Simulation summary

| crystal | symmetry | functional | r2SCAN-calculated K_Reuss at 300 K [GPa] |
|---|---|---|---|
| orthorhombic Ni2PPd | Cmcm, #63 | r²SCAN, Reuss's bound at 300 K | 186.5 |